First-principles data

TlS2Cl4 (space group P1) by r2SCAN+rVV10 -> unit cell volume (14 atoms) 407.8 Å³
Y2TaNbN4O2 (space group Pm) by DFT-PBEsol -> conventional cell volume 128.1 Å³, number of formula units Z 1
Pt3Al4 (space group R-3m) by DFT (r2SCAN) -> unit cell volume (hexagonal axes, 21 atoms) 324.3 Å³
zirconium tetrachloride (ZrCl4) (space group P2/c) by PBE+D3(BJ) -> unit cell volume 272.4 Å³, number of formula units Z 2
Ga3Mo4Se10S (space group P321) by r2SCAN+rVV10 -> volume of the unit cell 800.6 Å³, number of formula units Z 2, volume per atom 22.24 Å³
BaCa3Zr4O12 (space group P-42m) by rigid-ion Morse (force field) -> unit cell volume (20 atoms) 274.2 Å³, volume per atom 13.71 Å³
orthorhombic platinum silicide by PET-OMat-S (machine-learned potential) -> conventional cell volume (8 atoms) 122.5 Å³
LiCaAs (space group P-6m2) by PET-MAD-S 1.6 (machine-learned potential) -> unit-cell volume (Z = 1) 64.14 Å³
LuRu2BP (space group Cmcm) by DFT-PBEsol -> volume of the unit cell 286.9 Å³, number of formula units Z 4, volume per atom 14.34 Å³
KIrTe2 (space group C2/m) by DFT (r2SCAN) -> volume of the unit cell (8 atoms) 225.7 Å³, volume per atom 28.21 Å³
TiSn3O8 (space group Immm) by DFT (r2SCAN) -> unit cell volume 280.3 Å³, number of atoms in the cell 24, volume per atom 11.68 Å³
ScAsS (space group P4/nmm) by PET-OMat-S (machine-learned potential) -> unit cell volume 110.1 Å³, number of formula units Z 2, volume per atom 18.35 Å³
chromium(II) sulfide (CrS) (space group C2/c) by PBE0 -> cell volume 139.7 Å³, number of atoms in the cell 8
Ru2Co3Ag (space group P4/mmm) by hybrid DFT (HSE06) (remark: doubtful: it relaxed to a cell whose proportions differ from the given one's by over 8%) -> unit cell volume (Z = 1) 83.75 Å³, volume per atom 13.96 Å³
ordered Hg0.5Zn0.5Se (space group P3m1) by DFT (r2SCAN) -> unit cell volume (8 atoms) 208.1 Å³, volume per atom 26.02 Å³
InGa2N3 (space group I-4m2) by PET-OMat-S (machine-learned potential) -> unit cell volume (Z = 2) 157.2 Å³
BiNbO4 (space group C2221) by DFT (r2SCAN) -> conventional cell volume (Z = 4) 432.5 Å³
CeZnSiH (space group P3m1) by DFT (r2SCAN) -> cell volume V 66.00 Å³, number of atoms in the cell 4, volume per atom 16.50 Å³
Au4Ag3CdIn (space group P1) by DFT-PBEsol -> unit cell volume (9 atoms) 157.5 Å³
TaReC (space group P4/nmm) by DFT (r2SCAN) -> conventional cell volume 74.16 Å³, number of formula units Z 2
Zr2Ir (space group I4/mcm) by DFT (r2SCAN) -> unit-cell volume (12 atoms) 244.8 Å³, volume per atom 20.40 Å³
Li2GeWS6 (space group R3) by DFT-PBEsol -> unit cell volume (hexagonal axes) 564.2 Å³, number of atoms in the cell 30, volume per atom 18.81 Å³
paraguanajuatite (bismuth selenide) by PET-OMAD-S+D3(BJ) (machine-learned potential) -> conventional cell volume (hexagonal axes) 398.5 Å³, number of formula units Z 3
Rh3Co4Ni (space group Pmm2) by SevenNet-0 (machine-learned potential) -> unit-cell volume 97.86 Å³, number of formula units Z 1, volume per atom 12.23 Å³
EuAu5 (space group P6/mmm) by DFT-PBE -> conventional cell volume (Z = 1) 129.3 Å³
M'-LuTaO4 (space group P2/c) by DFT (LDA) -> cell volume (12 atoms) 136.1 Å³
TiReSSe3 (space group P3m1) by rVV10 -> cell volume V 127.1 Å³, number of atoms in the cell 6, volume per atom 21.19 Å³
VP2O7 (space group P21) by r2SCAN+U -> unit-cell volume 251.4 Å³, number of atoms in the cell 20
La2Mo2Al2C (space group C2/m) by DFT (r2SCAN) -> volume of the unit cell 290.9 Å³, number of formula units Z 2, volume per atom 20.78 Å³
InB3N4 (space group Pm) by DFT (r2SCAN) -> unit cell volume (8 atoms) 69.55 Å³, volume per atom 8.694 Å³
SnTiO3 (space group I4/m) by DFT (r2SCAN) -> unit-cell volume (Z = 8) 575.5 Å³
AuAg (space group Pm-3m) by WC -> volume of the unit cell 34.26 Å³, number of atoms in the cell 2